First-principles data

| Crystal | Symmetry | Method | Atomic volume [Å³ per atom] |
|---|---|---|---|
| Ca12Al14O33 | I-4 | vdW-DF-cx | 14.6 |